Computed values

Q: What does r2SCAN+rVV10 with HSE06 band edges give for La on Hg's site in Mg2HgTe3 in Cc?
A: The zero-phonon line for hole capture in charge state -1 is 1.31 eV, the d_FC (hole capture, initial charge state -1) is 0.49 eV, the ⟨ħω⟩ (h⁺ capture, initial q = -1) is 15 meV, the lower bound on the HR factor for hole capture at charge -1 is 33.7, the classical nonradiative hole-trapping barrier (defect charge -1 before capture) is 0.34 eV and the free-to-bound emission peak (radiative hole capture, initial q = -1) is 0.82 eV.

Task: estimate the DFT-r2SCAN result for intermetallic Ti4FeRu in Amm2, no. 38 (remark: metallic, and in good metals electrons carry most of the heat).
Answer: B/G ratio 1.80, longitudinal sound velocity v_L 6.22 km s⁻¹, transverse speed of sound 3.51 km s⁻¹, Debye-averaged speed of sound 3.90 km s⁻¹, T_Debye 473 K and glass limit of κ_lat 1.2 W/mK

Task: estimate the DFT-r2SCAN result for amorphous Zr0.55Zn0.4Co0.05 alloy (remark: a learned potential made the glass).
Answer: mass per unit volume 6.97 g cm⁻³

Task: estimate the DFT-r2SCAN result for a (001)-oriented surface of intermetallic HfNiAu in Pnma, no. 62 (without spin polarization).
Answer: work function 4.74 eV